Computed values

| crystal | space group | functional | remark | total spin moment per formula unit [μB] |
|---|---|---|---|---|
| CaCu2S2 | P-3m1 | r2SCAN meta-GGA | - | 0.00 |
| ZrTa2O7 | P-1 | r2SCAN+rVV10 | - | 0.00 |
| tetragonal Ru₄LaCaSi₄ | P4/mmm | r2SCAN meta-GGA | - | 0.00 |
| rhombohedral AuPd₂IrBa₆ | R3 | r2SCAN meta-GGA | - | 0.41 |
| MnTiO3 | R-3c | r2SCAN+U | - | 0.00 |
| Mn3CuO4 | R-3m | DFT (PBE) | another spin order may be lower | 13.28 |
| orthorhombic NiGd₂SrO₅ | Immm | DFT (PBEsol) | another spin order may be lower | 15.13 |
| cubic BiPdBa₂ | Fm3̄m | r2SCAN meta-GGA | - | 0.00 |
| trigonal Mg₃YSrLiN₄ | P3m1 | r2SCAN meta-GGA | - | 0.00 |
| orthorhombic LiTa₂O₆H | Pmn2₁ | r2SCAN+rVV10 | - | 0.00 |
| tetragonal AlCo₄Ti₅ | P4/mmm | DFT (PBEsol) | - | 2.25 |
| tetragonal AlKSi | P4/nmm | r2SCAN meta-GGA | - | 0.00 |